PET-OMAD-S (machine-learned potential) run on ordered W0.5Mo0.5Rh (P4/mmm, tetragonal) finished: formation enthalpy = -0.2 eV/atom
DFT (r2SCAN) run on CrNiRu (P21/m) finished: formation enthalpy = 0.1 eV/atom
r²SCAN+rVV10 run on GdBiSe3 (R3m) finished: formation enthalpy = -1.2 eV/atom
SG4 run on ZrBi intermetallic (P4/nmm, tetragonal) finished: formation enthalpy = -0.4 eV/atom
vdW-DF-cx run on β-PbO2 (P42/mnm) finished: formation enthalpy = -0.9 eV/atom; vs lab value: formation enthalpy -277.4 kJ/mol (plattnerite, 298.15 K)
DFT (r2SCAN) run on Co3Ir intermetallic (Pmm2, orthorhombic) finished: formation enthalpy = 0.0 eV/atom
DFT (PBEsol) run on WRh (Pmma) finished: formation enthalpy = -0.2 eV/atom
N12 run on ruthenium palladium iridium silicide (RuPd4IrSi3) (Amm2, orthorhombic) finished: formation enthalpy = -0.7 eV/atom
DFT (r2SCAN) run on TiMoGe2 (Pbam), no spin finished: formation enthalpy = -0.3 eV/atom
DFT-LDA run on SrIrPdGa2 intermetallic (P4/nmm, tetragonal) (remark: doubtful: it includes the strain energy of another functional's geometry) finished: formation enthalpy = -0.6 eV/atom
DFT (r2SCAN) run on ordered AlP0.2As0.8 (Imm2, orthorhombic) finished: formation enthalpy = -0.7 eV/atom
DFT (r2SCAN) run on L21 Fe2TiGa finished: formation enthalpy = -0.2 eV/atom
r²SCAN0 run on chrysoberyl (beryllium aluminate) finished: formation enthalpy = -3.3 eV/atom; vs lab value: formation enthalpy -2298.5 kJ/mol (chrysoberyl, 298 K)
rVV10 run on ZrPt2S2Se4 (Cm, monoclinic), free-standing 2D crystal, 1 ML finished: formation enthalpy = -0.6 eV/atom
BLYP run on cubic perovskite rubidium calcium fluoride finished: formation enthalpy = -3.6 eV/atom
r²SCAN+rVV10 run on AgCu2Cl6 (P-1) finished: formation enthalpy = -0.7 eV/atom
DFT (r2SCAN) run on barium zirconium tin oxide (Ba3ZrSnO6) (R-3, rhombohedral) finished: formation enthalpy = -2.8 eV/atom
PET-OMat-S (machine-learned potential) run on ordered ZnS0.5Te0.5 (R3m, rhombohedral) finished: formation enthalpy = -0.6 eV/atom
r²SCAN+rVV10 run on Ga8Bi3Sb5 (P1) finished: formation enthalpy = -0.1 eV/atom
hybrid DFT (HSE06) run on CaYNO (P4/mmm, tetragonal) finished: formation enthalpy = -2.4 eV/atom
r²SCAN+U run on copper magnesium oxide (Cu2MgO4) (I41/amd, tetragonal) finished: formation enthalpy = -1.2 eV/atom
DFT (r2SCAN) run on Cs3KHg2F8 (P-3m1) finished: formation enthalpy = -2.3 eV/atom
DFT (r2SCAN) run on RbAgPtF6 (P312) finished: formation enthalpy = -1.9 eV/atom
TM run on Mn3Al3SiGe2 (Fmm2) finished: formation enthalpy = -0.4 eV/atom